Calculated properties

We ran r²SCAN+U on Rb4U3NbO12 in Im-3m, no. 229 and found that its conventional cell volume (40 atoms) is 620.0 Å³.